Compound & Space group & Method & Result \\
\hline
RbLiMgSe2 & I-4m2 & MACE-MPA-0+D3(BJ) (machine-learned potential) & unit-cell volume (10 atoms) 255.4 Å³; volume per atom 25.54 Å³ \\
Fe4Pt5 & I4/mmm & r²SCAN+rVV10 & unit cell volume 252.8 Å³; number of formula units Z 2 \\
PbSb2O6 & R-3m & PBE & volume of the unit cell (hexagonal axes, Z = 9) 1094 Å³ \\
CsRbMg2SbP & P-3m1 & PET-OMat-S (machine-learned potential) & cell volume 436.0 Å³; number of formula units Z 2; volume per atom 36.33 Å³ \\
HgZn5Se2Te4 & P3m1 & PET-MAD-S 1.6 (machine-learned potential) & volume of the conventional unit cell 331.6 Å³; number of formula units Z 1 \\
Ti3W2PtB8 & Pmmm & r²SCAN & cell volume V 133.8 Å³; number of formula units Z 1; volume per atom 9.560 Å³ \\
Ni3Ge2 & Pnma & r²SCAN & volume of the conventional unit cell 249.8 Å³; number of atoms in the cell 20; volume per atom 12.49 Å³ \\
BaAcTe2 & P6_3/mmc & PBEsol & unit cell volume (8 atoms) 306.9 Å³ \\
B18C5N17 & I-4 & PBEsol & volume of the conventional unit cell (Z = 4) 942.4 Å³ \\
Ga2NAs & C2/m & PBEsol & unit cell volume (16 atoms) 267.1 Å³ \\
NbPtAl & P6_3/mmc & r²SCAN & volume of the unit cell 94.80 Å³; number of atoms in the cell 6 \\
Fe8Rh3Pd & P4/nmm & r²SCAN & volume of the unit cell 309.8 Å³; number of formula units Z 2 \\
GdZrO4 & C2/m & r²SCAN+rVV10 & unit cell volume 302.4 Å³; number of atoms in the cell 24 \\
Ag13In7Ga7IO28 & P3 & HSEsol & unit-cell volume 733.0 Å³; number of atoms in the cell 56 \\
Ge11C & P3m1 & r²SCAN & cell volume V (12 atoms) 252.3 Å³ \\
Sc4AuAg3 & P4/mmm & r²SCAN & unit cell volume (Z = 1) 158.2 Å³ \\